First-principles data

Task: estimate the r2SCAN+U result for ZnNiO2 in R-3m.
Answer: E_form -1.4 eV per atom

Q: What does r2SCAN+U give for Ag3 F8 Mn1 in No. 148?
A: The E_form is -1.8 eV per atom.

Task: estimate the HSE06 result for O7 S3 Si2 Tm4 in No. 141.
Answer: E_form -3.0 eV per atom

Task: estimate the r2SCAN result for Ho2 Lu1 Ru2 Si3 in No. 63.
Answer: E_form -0.9 eV per atom